Calculated properties

amorphous In79Sn11Al10 oxide / r2SCAN+rVV10 (remark: a learned potential made the glass) / density ρ: 6.516 g/cm^3 / Young's modulus of elasticity: 110.356 GPa / average cation coordination: 5.550 / average distance between bonded atoms: 2.116 Å / formation energy per atom: -1.912 eV atom⁻¹
Ba₂AgReO₆ [No. 87] / r2SCAN / self-trapping energy of the electron polaron: 0.47 eV / depth of the electron polaron state below the conduction band minimum: 1.15 eV
ScTi₂Ru₃ [No. 123], neutral Ru vacancy (VRu) (next to 6 Ru and 8 Ti), 54-atom cell, from the pure elements / r2SCAN / defect formation energy: 2.9 eV
VRuGa [No. 194] / PET-OMat-S (machine-learned potential) / C44: 3.44 GPa / Poisson's ratio (Voigt–Reuss–Hill average): 0.421
Cu2MoO4 [Fddd], (001) surface, ending in Cu over 2 O, from the bulk band edges / r2SCAN / surface ionization energy: 5.4 eV
stannite Cu₂FeSnS₄ / PBEsol+DMFT (remark: not the ground state) / highest long-lived on-site d-electron moment in the paramagnetic (PM) phase: 3.078 μ_B / maximum short-time (τ = 0) d-shell moment: 3.184 μ_B
LaPd₂Zn₄ [No. 136] / r2SCAN / unscreened Drude ħω_p: 4.58 eV / minimum unscreened ħω_p over polarizations: 4.02 eV / energy of the lowest plasmon mode: 11.92 eV / plasmonic quality factor −ε1/ε2 at 633 nm: 0.25 / opaque-surface solar absorptance α_sol: 38 % / light transmittance τv of a 10 nm layer: 26 %
Ag₂HgPbSTe₃ [No. 8] / PBEsol / Debye temperature ΘD from the average sound velocity: 132.7 K
Ba2MgMoO6 [Fm-3m], O vacancy, in the growth that favours it most / r2SCAN with HSE06 band edges (remark: further charges may be stable) / midgap formation energy: -1.45 eV
ferroelectric orthorhombic ZrO₂, Co interstitial (Coᵢ) / r2SCAN with HSE06 band edges (remark: further charges may be stable) / no. of unpaired electrons for defect charge +4: 1 / no. of unpaired electrons for defect charge +3: 0.00 / no. of unpaired electrons for defect charge +1: 2 / no. of unpaired electrons for defect charge 0: 1 / no. of unpaired electrons for defect charge -1: 0.00
PbLu₂Br₂ [No. 166] / r2SCAN+rVV10 shifted to the HSE06 gap / calculated excess of the optical onset over the energy gap: 0.78 eV / direct absorption onset at α = 10 μm⁻¹: 1.10 eV / ideal PCE at 0.5 μm absorber thickness (direct transitions only): 2.6 %
Eu₄PtPd [No. 12] / r2SCAN / polycrystalline P-wave velocity: 1.984 km s⁻¹ / S-wave velocity of the polycrystalline material: 1.037 km s⁻¹ / Debye temperature ΘD from the average sound velocity: 105.9 K
InSnSb [No. 186], (112̄0)-oriented surface, 8.5 Å film / LDA / WF: 4.3 eV
CuFeAsO₆ [No. 15] / r2SCAN+U / critical temperature for antiferromagnetic order: 28 K / T_ord (mean field): 49 K / Weiss temperature θW: -37 K / spin-wave bandwidth: 28 meV / maximum spin-wave velocity: 4.1 km s⁻¹ / slowest spin-wave velocity vsw: 1.1 km s⁻¹
CsKAl2Cl8 [R-3] / r2SCAN+rVV10 / energy above the convex hull: 7 meV per atom / cohesive energy Ec: 3.75 eV atom⁻¹ / density ρ: 2.37 g/cm^3
CsCu₄Se₃ [No. 123], (101)-oriented surface / r2SCAN / WF: 3.7 eV
CrSbO4 [I41md] / HSE06 / max abs(m) in Cr atomic spheres: 2.44 μ_B
C₈H₁₂N₂O₈Zn [No. 14] / r2SCAN+rVV10 / bulk elastic modulus: 24 GPa
BaGeB₂S₆ [No. 1], CB electrons / r2SCAN + spin-orbit coupling / (PF/τ)_max (300 K): 12 ×10¹⁰ W/(m K² s) / (PF/τ)_max (600 K): 22 ×10¹⁰ W/(m K² s) / (PF/τ)_max (900 K): 25 ×10¹⁰ W/(m K² s)
rocksalt CaS / r2SCAN / ΔHf: -2.5 eV atom⁻¹; vs expt.: formation enthalpy -113.1 kcal/mol (crystalline solid, 298.15 K, weighted average of several studies, solution calorimetry and equilibria)
Sc₆RuP₂ [No. 189] / r2SCAN / V/N: 19 A^3/atom
ScAl₃ (100)/Ir₂P (100) interface / r2SCAN+rVV10 / work of interfacial separation: 6.62 J/m^2 / shortest film–substrate distance: 2.45 Å / work function of ScAl₃ minus that of Ir₂P: -0.91 eV
NH₄VP₂O₇ [No. 14] / r2SCAN+U / C11: 86.1 GPa / C12: 37.6 GPa / C13: 30.3 GPa / C22: 119 GPa / C23: 27.6 GPa / C33: 155 GPa
PoGa2Se4 [I4/m] / r2SCAN / V/N: 28 A^3/atom